First-principles data

crystal; space group; functional; net spin magnetisation including spin-orbit coupling [μB per formula unit]
La4SnAs2; I-42d; r2SCAN+rVV10; 0.71
Zr4NiSn; P4/mcc; r2SCAN; 0.12